First-principles data

rhombohedral Rh₃PO₇ [R3m] (lattice fixed to that of Co₃PO₇) was studied in PBEsol+DMFT, where its electronic specific-heat coefficient γ equals 15.59 mJ/(mol K²).
Within PBEsol+DMFT, Mg6RuIn2 [P-62m] is found to have an electronic specific-heat coefficient γ of 10.593 mJ/(mol K²).
Within PBEsol+DMFT, monoclinic Ni₃S [C2/m] (under an applied pressure of 15 GPa) is found to have an electronic specific-heat coefficient γ of 13.144 mJ/(mol K²).
Within r2SCAN meta-GGA, Au2Si [Pna21] is found to have an energy above the convex hull of 16 meV per atom, an E_coh per atom of 3.84 eV/atom, a Fermi-level density of states of 0.25 per eV per atom, a band value of the electronic specific heat coefficient of 1.77 mJ/(mol K²), a mass density of 12.7 g cm⁻³ and a formation energy per atom including spin-orbit coupling of -0.024 eV/atom.
cubic Ta₂CrCo₂₀B₆ [Fm3̄m] was studied in a learned potential, harmonic, on a structure that the potential relaxed and DFT didn't, where its upper-to-lower edge frequency ratio of the lowest phonon band gap (machine-learning potential, 1 if no gap) equals 1.02, its zero-point vibrational energy (ZPVE) from a machine-learning interatomic potential equals 53.2 meV per atom and its MLIP vibrational entropy S_vib at 298 K equals 644 J/(mol K).
Within PBEsol+DMFT, orthorhombic V₂Ru₂PtAu₃ [Fmmm] is found to have an electronic specific-heat coefficient γ of 52.984 mJ/(mol K²).
SrCoO3 [Pna21] was studied in r²SCAN+U, where its Cv(50 K) equals 17.0 J/(mol K), its Cv(100 K) equals 40.0 J/(mol K), its Cv(200 K) equals 75.5 J/(mol K), its Cv(298 K) equals 95.5 J/(mol K), its Cv(600 K) equals 116.0 J/(mol K) and its Cv(1000 K) equals 121.5 J/(mol K).
Within r2SCAN meta-GGA, glassy Co₇₂Fe₁₀Ta₁₁Zr₇ (remark: a learned potential made the glass; some cells are partly ordered) is found to have a vibrational entropy at 300 K of 3.81 k_B per atom and an energy of zero-point motion of 33.8 meV per atom.
Within r2SCAN meta-GGA, Li3InSb2 [Ibam] is found to have an energy above the convex hull of 55 meV per atom, an E_coh per atom of 2.56 eV/atom, a Fermi-level density of states of 0.03 per eV per atom, a band value of the electronic specific heat coefficient of 0.36 mJ/(mol K²), a mass density of 4.33 g cm⁻³ and a formation energy per atom including spin-orbit coupling of -0.524 eV/atom.
Within r2SCAN meta-GGA, monoclinic FeCo₃B₄ [Pm] is found to have an energy above the convex hull of 26 meV per atom, an E_coh per atom of 5.71 eV/atom, a Fermi-level density of states of 0.27 per eV per atom, a band value of the electronic specific heat coefficient of 5.20 mJ/(mol K²) and a mass density of 7.46 g cm⁻³.
Within r2SCAN meta-GGA, rhombohedral Sc₄PdGa₂Al [R3̄m] is found to have an energy above the convex hull of 80 meV per atom, an E_coh per atom of 4.34 eV/atom, a Fermi-level density of states of 0.51 per eV per atom, a band value of the electronic specific heat coefficient of 9.68 mJ/(mol K²) and a mass density of 5.02 g cm⁻³.
monoclinic CdZn₂Se₃ [Cc] was studied in r²SCAN+rVV10, where its Cv(50 K) equals 54.6 J/(mol K), its Cv(100 K) equals 103.2 J/(mol K), its Cv(200 K) equals 135.0 J/(mol K), its Cv(298 K) equals 142.8 J/(mol K), its Cv(600 K) equals 147.6 J/(mol K) and its Cv(1000 K) equals 148.8 J/(mol K).